* RuRh4Ga5 in P4/mmm: DFT (r2SCAN) nearest-neighbour Rh–Ga distance 2.57 angstrom, nearest-neighbour Ru–Ga distance 2.57 angstrom
* Ba4P2Se in I41/amd: r2SCAN+rVV10 band-gap shift per unit pressure -19.9 meV/GPa, calculated hydrostatic deformation potential of the gap (dE_g/dlnV) 0.40 eV, calculated rate of change of the minimum vertical gap with the natural logarithm of volume 0.40 eV, K 20.1 GPa
* YMnS<sub>3</sub> in #62: DFT (r2SCAN) magnetization M 0.80 Bohr magnetons per atom
* V<sub>3</sub>O(PO<sub>4</sub>)<sub>3</sub> in #11: r2SCAN+U mean atomic volume 12.6 Å³ per atom